r2SCAN run on VMoP (Pnma) finished: energy above hull = 32 meV/atom, cohesive energy = 5.21 eV/atom, states at Fermi level = 0.82 per eV per atom, unenhanced Sommerfeld coefficient = 5.82 mJ/(mol K²), density = 7.46 g/cm³